We ran r²SCAN on tetragonal Sn2Au6Ba in P4/mmm and found that its hyperbolic window width is 0.00 eV and its mean imaginary part of the interband dielectric function from 800 to 2500 nm is 35.
We ran r2SCAN+rVV10 on tetragonal Zn3Ba5 in P4/mmm and found that its hyperbolic window width is 0.00 eV and its mean imaginary part of the interband dielectric function from 800 to 2500 nm is 25.
When hexagonal ZnCuZr in P-6m2 is calculated with r²SCAN, the hyperbolic window width is 0.00 eV and the mean imaginary part of the interband dielectric function from 800 to 2500 nm is 37.
When tetragonal Ga4Pt3NiSr2 in P-4m2 is calculated with r²SCAN, the hyperbolic window width is 0.00 eV and the mean imaginary part of the interband dielectric function from 800 to 2500 nm is 42.
When tetragonal BiSnAg2 in P4/mmm is calculated with r²SCAN, the hyperbolic window width is 0.00 eV and the mean imaginary part of the interband dielectric function from 800 to 2500 nm is 49.
When monoclinic Al6Pd3Mg in P2_1/m is calculated with r²SCAN, the hyperbolic window width is 0.00 eV and the mean imaginary part of the interband dielectric function from 800 to 2500 nm is 36.
When La2Mo2C3 in C2/m is calculated with r²SCAN, the hyperbolic window width is 0.00 eV and the mean imaginary part of the interband dielectric function from 800 to 2500 nm is 34.
When Sr2Ir3CuAs4 in P-4m2 is calculated with r²SCAN, the hyperbolic window width is 0.00 eV and the mean imaginary part of the interband dielectric function from 800 to 2500 nm is 34.
When YNiRuSi2 in I-4m2 is calculated with r²SCAN, the hyperbolic window width is 0.00 eV and the mean imaginary part of the interband dielectric function from 800 to 2500 nm is 33.
We ran r²SCAN on tetragonal GaRuY2 in P4/mmm and found that its hyperbolic window width is 0.00 eV and its mean imaginary part of the interband dielectric function from 800 to 2500 nm is 20.
When Y2PSe in I41/amd is calculated with r²SCAN, the hyperbolic window width is 0.00 eV and the mean imaginary part of the interband dielectric function from 800 to 2500 nm is 6.1.
When Mg3Ag4Ga4 in C2/m is calculated with r²SCAN, the hyperbolic window width is 0.00 eV and the mean imaginary part of the interband dielectric function from 800 to 2500 nm is 49.